Computed values

Calculations on SnCr₅S₈ (No. 8) with r²SCAN yield an energy above hull of 53 meV/atom, a cohesive energy of 4.08 eV/atom, a states at Fermi level of 0.18 per eV per atom, an unenhanced Sommerfeld coefficient of 5.9 mJ/(mol K²), a density of 4.05 g/cm³ and a formation energy with spin-orbit coupling of -0.912 eV/atom.
Calculations on Fe2As (P4/nmm) with r²SCAN yield an energy above hull of 42 meV/atom, a cohesive energy of 4.10 eV/atom, a states at Fermi level of 0.43 per eV per atom, an unenhanced Sommerfeld coefficient of 3.06 mJ/(mol K²) and a density of 7.39 g/cm³.
With r²SCAN, we obtain for Zn₁₂Pd₅Ba₂ (No. 166) an energy above hull of 87 meV/atom, a cohesive energy of 2.59 eV/atom, a states at Fermi level of 0.41 per eV per atom, an unenhanced Sommerfeld coefficient of 18.4 mJ/(mol K²) and a density of 7.80 g/cm³.
With r²SCAN, we obtain for Pd₄Lu₃ (No. 148) an energy above hull of 0.0 meV/atom, a cohesive energy of 5.17 eV/atom, a states at Fermi level of 0.36 per eV per atom, an unenhanced Sommerfeld coefficient of 5.95 mJ/(mol K²) and a density of 11.69 g/cm³.
Calculations on ZrYCa₂As₄ (No. 10) with r²SCAN yield an energy above hull of 58 meV/atom, a cohesive energy of 4.60 eV/atom, a states at Fermi level of 0.33 per eV per atom, an unenhanced Sommerfeld coefficient of 6.16 mJ/(mol K²) and a density of 4.77 g/cm³.
With r²SCAN, we obtain for GaMoTi₃ (No. 12) an energy above hull of 74 meV/atom, a cohesive energy of 4.77 eV/atom, a states at Fermi level of 0.73 per eV per atom, an unenhanced Sommerfeld coefficient of 8.60 mJ/(mol K²) and a density of 6.38 g/cm³.
Calculations on Ag₂Cl₆F (No. 15) with r2SCAN+rVV10 yield an energy above hull of 106 meV/atom, a cohesive energy of 2.15 eV/atom, a states at Fermi level of 0.50 per eV per atom, an unenhanced Sommerfeld coefficient of 10.62 mJ/(mol K²) and a density of 3.33 g/cm³.
Calculations on CuPd₉Ti₂ (No. 123) with r²SCAN yield an energy above hull of 7 meV/atom, a cohesive energy of 4.66 eV/atom, a states at Fermi level of 0.57 per eV per atom, an unenhanced Sommerfeld coefficient of 16.2 mJ/(mol K²) and a density of 10.59 g/cm³.
Calculations on Ba2Ga (I4/mmm) with r2SCAN+rVV10 yield an energy above hull of 22 meV/atom, a cohesive energy of 2.82 eV/atom, a states at Fermi level of 0.65 per eV per atom, an unenhanced Sommerfeld coefficient of 4.62 mJ/(mol K²) and a density of 4.47 g/cm³.
Calculations on yttrium monotelluride (YTe) (No. 187) with r2SCAN+rVV10 yield an energy above hull of 9 meV/atom, a cohesive energy of 4.99 eV/atom, a states at Fermi level of 0.28 per eV per atom, an unenhanced Sommerfeld coefficient of 1.34 mJ/(mol K²), a density of 6.14 g/cm³ and a formation energy with spin-orbit coupling of -1.561 eV/atom.
With r²SCAN, we obtain for Au8Zn2Al3 (Cmmm) an energy above hull of 52 meV/atom, a cohesive energy of 3.41 eV/atom, a states at Fermi level of 0.28 per eV per atom, an unenhanced Sommerfeld coefficient of 8.7 mJ/(mol K²), a density of 13.01 g/cm³ and a formation energy with spin-orbit coupling of -0.256 eV/atom.
With r²SCAN, we obtain for Cu2AuAlSe4 (I-42m) an energy above hull of 79 meV/atom, a cohesive energy of 3.50 eV/atom, a states at Fermi level of 0.76 per eV per atom, an unenhanced Sommerfeld coefficient of 14.40 mJ/(mol K²), a density of 6.24 g/cm³ and a formation energy with spin-orbit coupling of -0.382 eV/atom.
With r2SCAN+rVV10, we obtain for Sn₂CuSb₃ (No. 9) an energy above hull of 39 meV/atom, a cohesive energy of 3.21 eV/atom, a states at Fermi level of 0.05 per eV per atom, an unenhanced Sommerfeld coefficient of 0.78 mJ/(mol K²), a density of 5.90 g/cm³ and a formation energy with spin-orbit coupling of 0.030 eV/atom.
With r²SCAN, we obtain for Mg₄YCa₅ (No. 47) an energy above hull of 56 meV/atom, a cohesive energy of 2.16 eV/atom, a states at Fermi level of 0.82 per eV per atom, an unenhanced Sommerfeld coefficient of 19.3 mJ/(mol K²) and a density of 1.97 g/cm³.
With r²SCAN, we obtain for Cr2HfS4 (C2/m) an energy above hull of 63 meV/atom, a cohesive energy of 4.81 eV/atom, a states at Fermi level of 0.40 per eV per atom, an unenhanced Sommerfeld coefficient of 6.65 mJ/(mol K²), a density of 5.29 g/cm³ and a formation energy with spin-orbit coupling of -1.219 eV/atom.
With r²SCAN, we obtain for PdMg₄La (No. 51) an energy above hull of 14 meV/atom, a cohesive energy of 2.84 eV/atom, a states at Fermi level of 0.71 per eV per atom, an unenhanced Sommerfeld coefficient of 10.02 mJ/(mol K²) and a density of 3.99 g/cm³.